DFT results

According to PBEsol, CoS$_{2}$ (Pa$\bar{3}$) has a unit cell volume (Z = 4) of 157.0 Å³ and a volume per atom of 13.08 Å³.
According to BEEF-vdW, RbKSc$_{2}$Sb$_{2}$O (I4mm) has a unit cell volume of 393.6 Å³, a number of formula units Z of 2 and a volume per atom of 28.12 Å³.
At the rev-vdW-DF2 level, AgCrP$_{2}$Se$_{6}$ (C2) shows a unit cell volume (20 atoms) of 463.8 Å³ and a volume per atom of 23.19 Å³.
At the PBE+D3(BJ) level, Hg$_{2}$Au$_{2}$O$_{5}$ (P$\bar{3}$m1) shows a unit cell volume (9 atoms) of 121.9 Å³.
At the PBE level, Zn$_{2}$SiGeP$_{4}$ (I$\bar{4}$) shows a unit cell volume (16 atoms) of 317.9 Å³.
According to r2SCAN, CaTiN$_{2}$ (Pmmn) has a unit cell volume (Z = 2) of 106.8 Å³ and a volume per atom of 13.35 Å³.
According to r2SCAN, Ba$_{2}$TiPoO$_{6}$ (Fm$\bar{3}$m) has a unit cell volume of 591.6 Å³ and a number of atoms in the cell of 40.
According to PBEsol, TaV$_{2}$CN$_{2}$ (P3m1) has a unit cell volume (6 atoms) of 56.27 Å³.
According to PBEsol, La$_{2}$Rh$_{2}$Pd (P4/mbm) has a unit cell volume (Z = 2) of 209.3 Å³.
According to RPBE, Cu (Fm-3m) has a unit cell volume of 49.63 Å³ and a number of atoms in the cell of 4.
According to rVV10, C$_{3}$Cl$_{3}$N$_{3}$ (C2/c) has a unit cell volume (36 atoms) of 599.6 Å³.
At the HSE06 level, Cs2HgSe (Fm-3m) shows a unit cell volume (Z = 4) of 661.7 Å³.